At the r²SCAN level, AgBi2NbO6 (P21/c, monoclinic) shows an energy separation between the two highest valence bands of 0.00 eV.